DFT results

* La2MgIr3Al4 [P-4m2]: r2SCAN interband imaginary permittivity ε″ at 0.5 eV 81, interband imaginary permittivity ε″ at 0.75 eV 55, interband imaginary permittivity ε″ at 1 eV 30, interband imaginary permittivity ε″ at 1.25 eV 28, interband imaginary permittivity ε″ at 1.5 eV 20, interband imaginary permittivity ε″ at 2 eV 17
* cubic UCo(211) surface [I213], U (out of UCo) termination above Co: r2SCAN work function φ 3.29 eV
* body-centered cubic silver orthophosphate, electrons as charge carriers: r2SCAN + spin-orbit coupling (remark: The undoped crystal's own electrons and holes change the coefficient by 10 μV/K or more up to 10¹⁸ per cm³ at 600 K and up to 10¹⁹ at 900 K, and the second set's often at heavier doping and lower temperature too. Those values hang on the gap, and on giving electrons and holes the same relaxation time. r2SCAN usually makes a gap too narrow. HSE06 gives these bands a gap of 1.76 eV) absolute Seebeck coefficient S(T = 600 K) at doping level N = 1e+18 cm⁻³ -425 uV/K, absolute Seebeck coefficient S(T = 600 K) at doping level N = 1e+19 cm⁻³ -273 uV/K, absolute Seebeck coefficient S(T = 600 K) at doping level N = 1e+20 cm⁻³ -107 uV/K
* orthorhombic AgNiSbS3 [P212121], S interstitial (S_i), Δμ at the growth limit of lowest defect ΔH_f: r2SCAN with HSE06 band edges (remark: further charges may be stable) formation energy with the Fermi level at midgap 1.45 eV